DFT results

Calculations on the a-Al₀.₅Si₀.₅O₁.₀₇N₀.₄₆–gallium nitride interface with r2SCAN with hybrid band edges (remark: a learned potential made the glass) yield a valence band discontinuity (hole barrier) of 0.423 eV.
Calculations on amorphous Al0.8Nb0.2O1.7 on GaN with r2SCAN with hybrid band edges (remark: a learned potential made the glass) yield a valence band discontinuity (hole barrier) of 1.41 eV.
Calculations on the crystalline TaVC₂/a-HfO₂ interface, with 2 O/nm² at the interface with r2SCAN with HSE06 band edges (remark: a learned potential made the glass; doubtful) yield a p-type SBH of 3.331 eV.
Calculations on 1L lead iodide contacted by copper (111) with r2SCAN+rVV10 with HSE06 band edges (remark: this method failed a lab check: a barrier's change between two contacts, against spectra) yield a p-type SBH of 2.704 eV.
With r2SCAN with HSE06 band edges, we obtain for the Sc₃Pb/a-HfO₂ interface (remark: a learned potential made the glass; doubtful) a p-type SBH of 4.597 eV.
Calculations on the crystalline Ti₃AlN₄/a-Al₂O₃ interface, with 4.5 O/nm² at the interface with r2SCAN with HSE06 band edges (remark: a learned potential made the glass; doubtful) yield a p-type SBH of 3.21 eV.
Calculations on amorphous Ga0.8Si0.2O1.16N0.29 on GaN with r2SCAN with hybrid band edges (remark: a learned potential made the glass) yield a valence band discontinuity (hole barrier) of 0.377 eV.
Calculations on the Sn₃Pt/a-HfO₂ interface with r2SCAN with HSE06 band edges (remark: a learned potential made the glass; doubtful) yield a p-type SBH of 3.597 eV.
Calculations on amorphous Tm0.7Ta0.3O1.8 on GaN with r2SCAN with hybrid band edges (remark: a learned potential made the glass; 4f levels left out) yield a valence band discontinuity (hole barrier) of 1.01 eV.
Calculations on W3Sb on amorphous ZrO2 with r2SCAN with HSE06 band edges (remark: a learned potential made the glass; doubtful) yield a p-type SBH of 3.57 eV.
With r2SCAN with HSE06 band edges, we obtain for the Pd₃Os/a-HfO₂ interface (remark: a learned potential made the glass; doubtful) a p-type SBH of 3.088 eV.
Calculations on Ba on amorphous Al2O3 with r2SCAN with HSE06 band edges (remark: a learned potential made the glass; doubtful) yield a p-type SBH of 5.02 eV.
Calculations on the crystalline BeNi/a-Al₂O₃ interface with r2SCAN with HSE06 band edges (remark: a learned potential made the glass; doubtful) yield a p-type SBH of 4.106 eV.
With r2SCAN with HSE06 band edges, we obtain for the SbSr/a-Al₂O₃ interface (remark: a learned potential made the glass; doubtful) a p-type SBH of 4.842 eV.
Calculations on the W₃Ta/a-ZrO₂ interface with r2SCAN with HSE06 band edges (remark: a learned potential made the glass; doubtful) yield a p-type SBH of 3.961 eV.
With r2SCAN with hybrid band edges, we obtain for the a-Hf₀.₈Er₀.₂O₁.₉–gallium nitride interface (remark: a learned potential made the glass; 4f levels left out) a valence band discontinuity (hole barrier) of 1.203 eV.
Calculations on the a-Sc₀.₉Ga₀.₁O₁.₅–4H-SiC interface with r2SCAN with hybrid band edges (remark: a learned potential made the glass) yield a valence band discontinuity (hole barrier) of 2.091 eV.
With r2SCAN with HSE06 band edges, we obtain for the crystalline Pt₃W/a-ZrO₂ interface, with 7 O/nm² at the interface (remark: a learned potential made the glass; doubtful) a p-type SBH of 2.196 eV.
With r2SCAN with HSE06 band edges, we obtain for the crystalline tungsten mononitride/a-HfO₂ interface, with 2 O/nm² at the interface (remark: a learned potential made the glass; doubtful) a p-type SBH of 3.782 eV.
Calculations on the a-Ga₀.₈B₀.₂O₁.₀₉N₀.₂₇–4H-SiC interface with r2SCAN with hybrid band edges (remark: a learned potential made the glass) yield a valence band discontinuity (hole barrier) of 1.614 eV.
With r2SCAN with HSE06 band edges, we obtain for the Cd₃Hf/a-Al₂O₃ interface (remark: a learned potential made the glass; doubtful) a p-type SBH of 4.755 eV.
With r2SCAN with HSE06 band edges, we obtain for the Nb₃Zn/a-HfO₂ interface (remark: a learned potential made the glass; doubtful) a p-type SBH of 4.091 eV.
With r2SCAN with HSE06 band edges, we obtain for the MnTi/a-Al₂O₃ interface (remark: a learned potential made the glass; doubtful) a p-type SBH of 4.75 eV.
Calculations on the a-Sc₀.₆Sr₀.₄O₀.₇₉N₀.₃₄–4H-SiC interface with r2SCAN with hybrid band edges (remark: a learned potential made the glass) yield a valence band discontinuity (hole barrier) of 0.306 eV.
With r2SCAN with HSE06 band edges, we obtain for the NiRu/a-ZrO₂ interface (remark: a learned potential made the glass; doubtful) a p-type SBH of 3.485 eV.
Calculations on crystalline Nb3WC4 on amorphous ZrO2 with 4.5 O/nm² between them with r2SCAN with HSE06 band edges (remark: a learned potential made the glass; doubtful) yield a p-type SBH of 3.838 eV.
With r2SCAN with hybrid band edges, we obtain for the a-Si₀.₇Al₀.₃O₁.₃₅N₀.₃₄–gallium nitride interface (remark: a learned potential made the glass) a valence band discontinuity (hole barrier) of 0.472 eV.
With r2SCAN with HSE06 band edges, we obtain for the crystalline V₃ZrC₄/a-ZrO₂ interface (remark: a learned potential made the glass; doubtful) a p-type SBH of 3.643 eV.
With r2SCAN+rVV10 with HSE06 band edges, we obtain for copper monotelluride (001)/bismuth oxyselenide (101) (remark: this method failed a lab check: a barrier's change between two metals on one substrate) a p-type SBH of 0.308 eV.
Calculations on the crystalline Zr₃AlC₄/a-ZrO₂ interface, with 7 O/nm² at the interface with r2SCAN with HSE06 band edges (remark: a learned potential made the glass; doubtful) yield a p-type SBH of 3.663 eV.
With r2SCAN with HSE06 band edges, we obtain for the interface between yttrium and InGaAs₂ (001) (remark: this method failed a lab check: a barrier's change between two contacts on one III–V crystal; this method failed a lab check: a barrier's change between two nitrides or other such compounds on Si or Ge) a p-type SBH of 0.82 eV.
With r2SCAN with HSE06 band edges, we obtain for Fe3Re on amorphous ZrO2 (remark: a learned potential made the glass; doubtful) a p-type SBH of 3.633 eV.